Formula, Space group, System, Theory, Median free path ℓ of the phonons that carry heat [nm], Median velocity of the phonons responsible for heat conduction [km s⁻¹], τ_median of heat-conducting phonons [ps]
monoclinic LaCuSe2, P2_1/c, 300 K, r2SCAN+rVV10, 4.8, 1.7, 2.5
tetragonal Ta2VO6, P4_2/mnm, 300 K, r2SCAN+U, 35, 2.9, 11
ZnBeS2, Pna21, at 600 K, r²SCAN, 110, 3.4, 29
triclinic CuU3O10, P-1, 600 K, r²SCAN, 12, 2.4, 4.5
orthorhombic SrNb8O14, Pbam, 600 K, r²SCAN, 7.1, 2.7, 2.5
PtVO4, I41md, at 600 K, r²SCAN, 32, 3.6, 7.2
orthorhombic BaTb2O4, Pnma, 300 K, r²SCAN, 34, 2.5, 13
rhombohedral La2MgPdO6, R-3, 300 K, r²SCAN, 1.7, 2.1, 0.97
LaAgO3, Pbcm, at 600 K, r²SCAN, 31, 2.6, 10
CuMgP4O12, C2/c, at 600 K, r²SCAN, 6.5, 3.1, 2.0
orthorhombic Ag3NbTe2Se2, Cmm2, 300 K, r2SCAN+rVV10, 68, 1.2, 46
monoclinic lithium cobalt(II) phosphate, C2/c, 300 K, r2SCAN+U, 25, 3.7, 6.0
cubic AlCr5S8, F-43m, 600 K, r²SCAN, 75, 3.3, 17
Mg3CoCl8, R-3m, at 600 K, r2SCAN+U+rVV10, 11, 2.8, 3.3
monoclinic KNaTiO3, C2/c, 600 K, r²SCAN, 3.8, 3.2, 1.5
trigonal RbKCd2P2, P-3m1, 300 K, r2SCAN+rVV10, 12, 1.9, 7.1